Computed values

LuSi on Si (111), with interfacial Ge was studied in r²SCAN, where its interface energy per unit area equals 0.92 J/m².

barium gallate (space group Ama2) (evaluated at temperature T = 300 K) was studied in r²SCAN, where its 100 × F_cubic/F_harmonic at classical thermal displacements equals 18, its percentage contribution of four-phonon processes to the scattering of heat-carrying phonons equals 29 and its percentage of κ_lat carried by phonon coherences equals 37.

OsTcWSc (space group F4̄3m) was studied in r²SCAN, where its absorptive part of the interband relative permittivity at 3 eV equals 32 and its absorptive part of the interband relative permittivity at 5 eV equals 13.

An oxygen monovacancy in stibioclaudetite (SbAsO₃) (Wyckoff position 4e at (0.14, 0.21, 0.57)) was studied in r2SCAN+rVV10 with HSE06 band edges (remark: further charges may be stable), where its zero-phonon transition energy for electron capture by the q = +2 defect equals 2.73 eV, its reorganization energy for electron capture by the q = +2 defect equals 1.73 eV, its mean phonon energy of the q → q − 1 electron-capture transition with q = +2 equals 23 meV, its lower bound on the HR factor for electron capture at charge +2 equals 76.7, its classical barrier for nonradiative electron capture in the +2 charge state equals 0.15 eV and its vertical emission energy for radiative electron capture by the +2 state equals 1.00 eV.

La3IrC4 (space group C2/m) was studied in r²SCAN, where its electronic density of states at the Fermi level N(E_F) equals 0.20 per eV per atom.

Nb2Co2InSb (space group I-42d) was studied in HSE06 + SOC, where its 600 K conductivity-to-relaxation-time ratio (undoped) equals 0.0010 ×10¹⁸ per Ω m s and its 900 K conductivity-to-relaxation-time ratio (undoped) equals 0.036 ×10¹⁸ per Ω m s.

Within r2SCAN+rVV10 with HSE06 band edges, a hydrogen interstitial defect in ordered InAs₀.₂₅P₀.₇₅ (space group Amm2) (growth conditions giving the lowest defect formation energy) (remark: further charges may be stable) is found to have a formation energy (E_F = E_g/2) of 1.52 eV.

YBaBO₄ (space group P2₁/m) was studied in r²SCAN, where its electron DOS mass m_de equals 2.0 m₀, its effective DOS N_c (T = 300 K) equals 7e+19 cm⁻³, its ΔE to next CB equals 0.16 eV, its hole effective mass equals 2.6 m₀, its hole DOS mass m_dh equals 6.1 m₀ and its VB effective density of states at 300 K equals 3.8e+20 cm⁻³.

Within r2SCAN+U, MnZnCaF₆ (space group P3̄1c) is found to have an electron DOS mass m_de of 0.54 m₀, an effective DOS N_c (T = 300 K) of 9.9e+18 cm⁻³, a ΔE to next CB (same spin) of 1.71 eV, a hole effective mass of 31 m₀, a hole DOS mass m_dh of 31 m₀ and a VB effective density of states at 300 K of 4.4e+21 cm⁻³.

Within r²SCAN, CsMg₄SbBi₂ (space group P4/mmm) is found to have a C13 of 10.60 GPa, a C33 of 32.28 GPa, a C44 of 11.97 GPa, a ν (Hill average) of 0.220, a v_L (polycrystal) of 3.031 km/s and a polycrystalline transverse sound velocity of 1.817 km/s.

Sn₂In₃ (space group Immm) was studied in r²SCAN, where its CIE L* equals 94, its redness (a*) equals 0.00, its CIELAB yellow-blue coordinate b* equals -2 and its C*_ab equals 2.

Hf5Se4 (space group I4/m) was studied in r²SCAN, where its total DOS at the Fermi energy calculated with SOC equals 0.38 per eV per atom.

Within r²SCAN, SrAg2Zn2 (space group I4/mmm) is found to have a mean Bader charge on strontium atoms of 1.42 e, a mean Bader charge on silver atoms of -0.58 e and a mean Bader charge on zinc atoms of -0.13 e.

Within r2SCAN+rVV10, Bi₄Th₃ (space group I4̄3d) is found to have an absolute value of the nuclear quadrupole coupling constant of bismuth of 70.8 MHz and a highest nuclear quadrupole resonance frequency of bismuth of 11.8 MHz.

Ca₃C₃Se (space group P6̄m2) was studied in r2SCAN + SOC, where its undoped a-axis Seebeck coefficient at 900 K equals 475 μV/K and its S_c (undoped, 900 K) equals -443 μV/K.

an orthorhombic Ti₃B₄ (001)/cubic HfO₂ (111) Schottky contact was studied in r2SCAN+rVV10 with HSE06 band edges (remark: this method failed a lab check: a barrier's change between two metals on one substrate), where its hole barrier height equals 4.70 eV.

Sr3Hf2O7 (space group Ccce) was studied in r²SCAN, where its bulk modulus of elasticity equals 140 GPa.

Al₃ZnNi₄ (space group P4/mmm) was studied in r²SCAN, where its absorptive part of the interband relative permittivity at 3 eV equals 11 and its absorptive part of the interband relative permittivity at 5 eV equals 8.8.

Within r²SCAN, Mg2CuIn (space group P63/mmc) is found to have a mean atomic volume of 19.1 Å³ per atom.

Zn₃AuSc₄ (space group P4/mmm) was studied in r²SCAN, where its ρ × λ (worst axis) equals 19.6 ×10⁻¹⁶ Ω m².

SnPt11Al4 (space group Pm) (close pair) was studied in HSE, where its average DOS within approximately ±0.4 eV of the Fermi level equals 0.188 states/eV per atom.

Ag₂PbGeS₃Se (space group P2₁) was studied in TPSS (remark: doubtful), where its conduction-band effective mass equals 0.57 m₀.

Sn₄Hf₂Ba (space group I4/mmm) was studied in r²SCAN, where its shear modulus μ equals 23.9 GPa and its Young modulus equals 64.3 GPa.

Ag₂CaSi₂ (space group P4/nmm) was studied in r²SCAN, where its mean Bader charge on calcium atoms equals 1.43 e, its mean Bader charge on silver atoms equals -0.56 e and its mean Bader charge on silicon atoms equals -0.16 e.